DFT results

## NiPd₄ (I4/mmm, tetragonal), neutral Pd vacancy defect (Vac_Pd), in the palladium-rich limit, 4e position at fractional coordinates 0, 0, 0.2
r²SCAN results
formation energy: 1.3 eV

## SrAg₂V₄O₁₂ (P4/nbm, tetragonal), neutral vanadium vacancy defect (Va_V), under vanadium-rich conditions
r²SCAN results
formation energy: 11.1 eV

## MoSn5 (I4/mcm), neutral Mo vacancy, 24-atom cell, Mo-rich
HSE06 results
remark: doubtful: it includes the strain energy of another functional's geometry
formation energy: 1.6 eV

## Mo₂CoNi (P4/mmm, tetragonal), neutral Mo vacancy defect (Vac_Mo), 32-atom supercell, elemental reference states
r²SCAN results
formation energy: 2.5 eV

## Sb₂TeSe₂ (R3m, rhombohedral), neutral Se vacancy defect (Vac_Se), under selenium-rich conditions
r2SCAN+rVV10 results
formation energy: 1.7 eV

## CoCuAl₂ (Fm-3m, cubic), neutral Al-on-Co antisite (Al_Co), 32-atom supercell, elemental reference states
HSE06 results
remark: doubtful: it includes the strain energy of another functional's geometry
formation energy: 0.8 eV

## ordered CdSn₀.₅Ge₀.₅As₂ (I-42m, tetragonal), neutral Cu interstitial (Cuᵢ), 32-atom supercell, elemental reference states
r²SCAN results
formation energy: 0.9 eV